Calculated properties

Within r2SCAN+rVV10, rocksalt PbTe [Fm3̄m, cubic] is found to have a volume of the conventional unit cell of 274.4 Å³ and a number of atoms in the cell of 8.